Simulation summary

## Zn-Ga-Al compound Zn2Ga2Al3 (C2/m)
r²SCAN results
bare plasma frequency ωpl: 10.52 eV
rms band velocity at the Fermi level: 14.2 ×10⁵ m/s
ρ0λ product: 6.58 ×10⁻¹⁶ Ω m²
minimum plasma energy ħω_p: 10.10 eV
largest principal value of ωp: 11.24 eV
ρ0λ along the best axis: 6.02 ×10⁻¹⁶ Ω m²

## MgPtTaO6 (magnesium platinum tantalum oxide) (P42nm)
r²SCAN results
bare plasma frequency ωpl: 0.91 eV
rms band velocity at the Fermi level: 1.17 ×10⁵ m/s
ρ0λ product: 74.7 ×10⁻¹⁶ Ω m²
minimum plasma energy ħω_p: 0.84 eV
largest principal value of ωp: 0.94 eV
ρ0λ along the best axis: 68.0 ×10⁻¹⁶ Ω m²

## KRu2O8 (C2/m)
r²SCAN results
bare plasma frequency ωpl: 0.78 eV
rms band velocity at the Fermi level: 0.82 ×10⁵ m/s
ρ0λ product: 69.5 ×10⁻¹⁶ Ω m²
minimum plasma energy ħω_p: 0.63 eV
largest principal value of ωp: 0.89 eV
ρ0λ along the best axis: 59.1 ×10⁻¹⁶ Ω m²

## NbNi4Ge2 (niobium nickel germanide) (P42/mnm)
r²SCAN results
bare plasma frequency ωpl: 2.68 eV
rms band velocity at the Fermi level: 2.17 ×10⁵ m/s
ρ0λ product: 15.9 ×10⁻¹⁶ Ω m²
minimum plasma energy ħω_p: 2.44 eV
largest principal value of ωp: 3.11 eV
ρ0λ along the best axis: 11.5 ×10⁻¹⁶ Ω m²

## La3AuGa3Ge2 (lanthanum gold gallium germanide) (P-62m)
r²SCAN results
bare plasma frequency ωpl: 2.85 eV
rms band velocity at the Fermi level: 3.80 ×10⁵ m/s
ρ0λ product: 24.8 ×10⁻¹⁶ Ω m²
minimum plasma energy ħω_p: 2.49 eV
largest principal value of ωp: 3.02 eV
ρ0λ along the best axis: 23.6 ×10⁻¹⁶ Ω m²

## CaGdO2 (R-3m)
r²SCAN results
bare plasma frequency ωpl: 3.42 eV
rms band velocity at the Fermi level: 4.94 ×10⁵ m/s
ρ0λ product: 22.3 ×10⁻¹⁶ Ω m²
minimum plasma energy ħω_p: 2.51 eV
largest principal value of ωp: 3.79 eV
ρ0λ along the best axis: 18.3 ×10⁻¹⁶ Ω m²

## La4IrAsTe2 (P2/m)
r2SCAN+rVV10 results
bare plasma frequency ωpl: 1.97 eV
rms band velocity at the Fermi level: 2.89 ×10⁵ m/s
ρ0λ product: 38.9 ×10⁻¹⁶ Ω m²
minimum plasma energy ħω_p: 1.51 eV
largest principal value of ωp: 2.34 eV
ρ0λ along the best axis: 28.0 ×10⁻¹⁶ Ω m²

## La3ScIn4 (P4/mmm)
r²SCAN results
bare plasma frequency ωpl: 2.87 eV
rms band velocity at the Fermi level: 3.97 ×10⁵ m/s
ρ0λ product: 29.2 ×10⁻¹⁶ Ω m²
minimum plasma energy ħω_p: 1.89 eV
largest principal value of ωp: 3.25 eV
ρ0λ along the best axis: 22.7 ×10⁻¹⁶ Ω m²

## V-Fe-Sn compound VFe4Sn (F-43m)
r²SCAN results
bare plasma frequency ωpl: 2.27 eV
rms band velocity at the Fermi level: 2.27 ×10⁵ m/s
ρ0λ product: 24.4 ×10⁻¹⁶ Ω m²
transport spin polarisation: 25 %

## Ag2IrF8 (silver iridium fluoride) (C2/m)
r2SCAN+rVV10 results
bare plasma frequency ωpl: 1.20 eV
rms band velocity at the Fermi level: 1.27 ×10⁵ m/s
ρ0λ product: 55.3 ×10⁻¹⁶ Ω m²
minimum plasma energy ħω_p: 0.39 eV
largest principal value of ωp: 1.83 eV
ρ0λ along the best axis: 24.7 ×10⁻¹⁶ Ω m²

## V-Mn-Fe compound V4Mn5Fe (P4/mmm)
r²SCAN results
bare plasma frequency ωpl: 3.29 eV
rms band velocity at the Fermi level: 2.85 ×10⁵ m/s
ρ0λ product: 15.4 ×10⁻¹⁶ Ω m²
minimum plasma energy ħω_p: 2.51 eV
largest principal value of ωp: 3.62 eV
ρ0λ along the best axis: 12.0 ×10⁻¹⁶ Ω m²

## GeP4 (P21/c)
r²SCAN results
bare plasma frequency ωpl: 2.01 eV
rms band velocity at the Fermi level: 4.05 ×10⁵ m/s
ρ0λ product: 53.8 ×10⁻¹⁶ Ω m²
minimum plasma energy ħω_p: 1.57 eV
largest principal value of ωp: 2.25 eV
ρ0λ along the best axis: 44.1 ×10⁻¹⁶ Ω m²

## CaFe2Al10 (Cmcm)
r²SCAN results
bare plasma frequency ωpl: 2.21 eV
rms band velocity at the Fermi level: 4.13 ×10⁵ m/s
ρ0λ product: 49.3 ×10⁻¹⁶ Ω m²
minimum plasma energy ħω_p: 2.11 eV
largest principal value of ωp: 2.30 eV
ρ0λ along the best axis: 48.4 ×10⁻¹⁶ Ω m²

## AgSb2Te3 (Immm)
r2SCAN+rVV10 results
bare plasma frequency ωpl: 5.94 eV
rms band velocity at the Fermi level: 10.3 ×10⁵ m/s
ρ0λ product: 16.1 ×10⁻¹⁶ Ω m²
minimum plasma energy ħω_p: 3.86 eV
largest principal value of ωp: 8.55 eV
ρ0λ along the best axis: 9.31 ×10⁻¹⁶ Ω m²

## Sc4Pt3Ge (R-3m)
r²SCAN results
bare plasma frequency ωpl: 4.96 eV
rms band velocity at the Fermi level: 5.51 ×10⁵ m/s
ρ0λ product: 11.4 ×10⁻¹⁶ Ω m²
minimum plasma energy ħω_p: 4.33 eV
largest principal value of ωp: 5.25 eV
ρ0λ along the best axis: 10.3 ×10⁻¹⁶ Ω m²

## Ba4RhO (barium rhodium oxide) (Cmcm)
r²SCAN results
bare plasma frequency ωpl: 1.83 eV
rms band velocity at the Fermi level: 3.16 ×10⁵ m/s
ρ0λ product: 49.4 ×10⁻¹⁶ Ω m²
minimum plasma energy ħω_p: 0.89 eV
largest principal value of ωp: 2.29 eV
ρ0λ along the best axis: 31.0 ×10⁻¹⁶ Ω m²

## Sr-Ca-Pd compound SrCaPd10 (Pmmm)
r²SCAN results
bare plasma frequency ωpl: 4.56 eV
rms band velocity at the Fermi level: 4.08 ×10⁵ m/s
ρ0λ product: 10.5 ×10⁻¹⁶ Ω m²
minimum plasma energy ħω_p: 4.12 eV
largest principal value of ωp: 5.24 eV
ρ0λ along the best axis: 7.27 ×10⁻¹⁶ Ω m²

## Ti-Cu-Zn compound TiCu2Zn (F-43m)
r²SCAN results
bare plasma frequency ωpl: 3.79 eV
rms band velocity at the Fermi level: 4.04 ×10⁵ m/s
ρ0λ product: 14.7 ×10⁻¹⁶ Ω m²

## La-Pt-Al compound La3Pt4Al7 (C2/m)
r²SCAN results
bare plasma frequency ωpl: 2.95 eV
rms band velocity at the Fermi level: 3.68 ×10⁵ m/s
ρ0λ product: 22.7 ×10⁻¹⁶ Ω m²
minimum plasma energy ħω_p: 2.20 eV
largest principal value of ωp: 3.92 eV
ρ0λ along the best axis: 14.1 ×10⁻¹⁶ Ω m²

## LiYbS2 (lithium ytterbium sulfide) (R-3m)
r²SCAN results
bare plasma frequency ωpl: 0.97 eV
rms band velocity at the Fermi level: 1.22 ×10⁵ m/s
ρ0λ product: 91.0 ×10⁻¹⁶ Ω m²
minimum plasma energy ħω_p: 0.46 eV
largest principal value of ωp: 1.14 eV
ρ0λ along the best axis: 69.1 ×10⁻¹⁶ Ω m²

## Ni2Pt (Cmcm)
r²SCAN results
bare plasma frequency ωpl: 5.49 eV
rms band velocity at the Fermi level: 3.51 ×10⁵ m/s
ρ0λ product: 7.52 ×10⁻¹⁶ Ω m²
minimum plasma energy ħω_p: 5.32 eV
largest principal value of ωp: 5.63 eV
ρ0λ along the best axis: 6.99 ×10⁻¹⁶ Ω m²

## Sm4Mg3Co2 (P2/m)
r²SCAN results
bare plasma frequency ωpl: 1.96 eV
rms band velocity at the Fermi level: 2.23 ×10⁵ m/s
ρ0λ product: 31.3 ×10⁻¹⁶ Ω m²
minimum plasma energy ħω_p: 1.77 eV
largest principal value of ωp: 2.21 eV
ρ0λ along the best axis: 27.4 ×10⁻¹⁶ Ω m²

## Mn2Pt5Zn (Pbam)
r²SCAN results
bare plasma frequency ωpl: 3.86 eV
rms band velocity at the Fermi level: 4.67 ×10⁵ m/s
ρ0λ product: 17.0 ×10⁻¹⁶ Ω m²
minimum plasma energy ħω_p: 3.66 eV
largest principal value of ωp: 4.16 eV
ρ0λ along the best axis: 15.0 ×10⁻¹⁶ Ω m²

## Ca-Ag-In compound CaAg5In (I-4m2)
r²SCAN results
bare plasma frequency ωpl: 5.12 eV
rms band velocity at the Fermi level: 6.78 ×10⁵ m/s
ρ0λ product: 14.5 ×10⁻¹⁶ Ω m²
minimum plasma energy ħω_p: 4.93 eV
largest principal value of ωp: 5.21 eV
ρ0λ along the best axis: 14.5 ×10⁻¹⁶ Ω m²

## Fe-Ir-Ga compound Fe5Ir6Ga (Cmmm)
r²SCAN results
bare plasma frequency ωpl: 1.37 eV
rms band velocity at the Fermi level: 2.00 ×10⁵ m/s
ρ0λ product: 65.9 ×10⁻¹⁶ Ω m²
minimum plasma energy ħω_p: 1.30 eV
largest principal value of ωp: 1.44 eV
ρ0λ along the best axis: 62.1 ×10⁻¹⁶ Ω m²

## Ag2NbVS4 (silver niobium vanadium sulfide) (P-6m2)
r²SCAN results
bare plasma frequency ωpl: 0.70 eV
rms band velocity at the Fermi level: 2.28 ×10⁵ m/s
ρ0λ product: 242 ×10⁻¹⁶ Ω m²
minimum plasma energy ħω_p: 0.67 eV
largest principal value of ωp: 0.71 eV
ρ0λ along the best axis: 221 ×10⁻¹⁶ Ω m²

## SrZnP (strontium zinc phosphide) (Pnma)
r²SCAN results
bare plasma frequency ωpl: 2.28 eV
rms band velocity at the Fermi level: 3.55 ×10⁵ m/s
ρ0λ product: 36.1 ×10⁻¹⁶ Ω m²
minimum plasma energy ħω_p: 1.26 eV
largest principal value of ωp: 2.85 eV
ρ0λ along the best axis: 22.7 ×10⁻¹⁶ Ω m²

## Ti-Mo-Pd compound Ti3MoPd (Cmcm)
r²SCAN results
bare plasma frequency ωpl: 3.20 eV
rms band velocity at the Fermi level: 2.93 ×10⁵ m/s
ρ0λ product: 15.0 ×10⁻¹⁶ Ω m²
minimum plasma energy ħω_p: 1.99 eV
largest principal value of ωp: 3.74 eV
ρ0λ along the best axis: 11.3 ×10⁻¹⁶ Ω m²

## YMn2GeN (Cmcm)
r²SCAN results
bare plasma frequency ωpl: 2.24 eV
rms band velocity at the Fermi level: 2.60 ×10⁵ m/s
ρ0λ product: 28.7 ×10⁻¹⁶ Ω m²
minimum plasma energy ħω_p: 0.54 eV
largest principal value of ωp: 2.77 eV
ρ0λ along the best axis: 18.1 ×10⁻¹⁶ Ω m²

## Y-Ga-Al compound Y4GaAl (C2/c)
r²SCAN results
bare plasma frequency ωpl: 2.17 eV
rms band velocity at the Fermi level: 2.46 ×10⁵ m/s
ρ0λ product: 29.0 ×10⁻¹⁶ Ω m²
minimum plasma energy ħω_p: 1.62 eV
largest principal value of ωp: 2.96 eV
ρ0λ along the best axis: 18.2 ×10⁻¹⁶ Ω m²

## Nb-Ir-Al compound NbIr5Al4 (P4/mmm)
r²SCAN results
bare plasma frequency ωpl: 5.27 eV
rms band velocity at the Fermi level: 9.00 ×10⁵ m/s
ρ0λ product: 16.7 ×10⁻¹⁶ Ω m²
minimum plasma energy ħω_p: 4.85 eV
largest principal value of ωp: 5.47 eV
ρ0λ along the best axis: 15.0 ×10⁻¹⁶ Ω m²

## LaFeGe3 (lanthanum iron germanide) (I4mm)
r²SCAN results
bare plasma frequency ωpl: 3.32 eV
rms band velocity at the Fermi level: 5.01 ×10⁵ m/s
ρ0λ product: 24.2 ×10⁻¹⁶ Ω m²
minimum plasma energy ħω_p: 3.31 eV
largest principal value of ωp: 3.32 eV
ρ0λ along the best axis: 23.2 ×10⁻¹⁶ Ω m²